compound  symmetry  functional  result
chalcopyrite copper gallium selenide  I-42d, No. 122  PET-MAD-S 1.6 (machine-learned potential)  unit cell volume 350.1 Å³; number of formula units Z 4
GdPd₂Ga₂Si  Cmmm, No. 65  PET-OMat-S (machine-learned potential)  unit cell volume 210.7 Å³; number of formula units Z 2; volume per atom 17.56 Å³
CsNa2BN2  I4/mmm  PBEsol  unit cell volume 197.2 Å³; number of atoms in the cell 12
Ag3Cu3Al  R3m  PBEsol  unit cell volume (hexagonal axes) 300.4 Å³; number of atoms in the cell 21
Li₂AuInCl₆  R3, No. 146  PBEsol  unit cell volume (hexagonal axes, Z = 3) 643.9 Å³; volume per atom 21.46 Å³
La₄MgTi₃O₁₂  P-1, No. 2  r2SCAN+U  unit cell volume (Z = 1) 248.8 Å³
FeCo₂Ni  P4/mmm, No. 123  optB88-vdW  unit cell volume (4 atoms) 44.16 Å³
SnGeSi₂O₈  R3m, No. 160  rigid-ion Morse (force field)  unit cell volume (hexagonal axes) 742.4 Å³; number of formula units Z 3
rubidium iodide (RbI)  F-43m, No. 216  r2SCAN  unit cell volume (8 atoms) 570.6 Å³
Gd₂CoIrB₄  P2₁/m, No. 11  r2SCAN+rVV10  unit cell volume (Z = 2) 194.7 Å³; volume per atom 12.17 Å³
V₃Co₂  C2/c, No. 15  PBEsol  unit cell volume 234.5 Å³; number of atoms in the cell 20; volume per atom 11.72 Å³
HgSbP  P3m1, No. 156  r2SCAN+D3(BJ)  unit cell volume 86.06 Å³; number of atoms in the cell 3
Ba₄IrSe₆  R-3c, No. 167  r2SCAN  unit cell volume (hexagonal axes, 66 atoms) 2013 Å³
NiBi2  C2/m  HISS  unit cell volume (Z = 4) 279.7 Å³
Nb5Rh  P2/m  HISS+SOC  unit cell volume 101.7 Å³; number of formula units Z 1; volume per atom 16.96 Å³
La₂Cu₂GeGa  P-6m2, No. 187  PBEsol  unit cell volume 129.1 Å³; number of atoms in the cell 6; volume per atom 21.52 Å³
CuAuAg₆In₄  Cm, No. 8  PBEsol  unit cell volume 429.2 Å³; number of formula units Z 2
BeTe  P42/mnm  r2SCAN+rVV10  unit cell volume 187.9 Å³; number of formula units Z 4
Gd₃AlO  Pm-3m, No. 221  r2SCAN  unit cell volume (Z = 1) 109.3 Å³
Ca3PdCu  P21/m  r2SCAN  unit cell volume (10 atoms) 259.3 Å³
Mg₆ZnSi  Pm-3, No. 200  PBEsol  unit cell volume 156.7 Å³; number of atoms in the cell 8; volume per atom 19.58 Å³
Co8Ru8InAl15  P4/nmm  r2SCAN  unit cell volume 807.7 Å³; number of atoms in the cell 64
Sr3Ir4In4  I-43m  r2SCAN  unit cell volume (Z = 2) 542.3 Å³
Nb3Si  Pmmn  r2SCAN  unit cell volume 133.8 Å³; number of atoms in the cell 8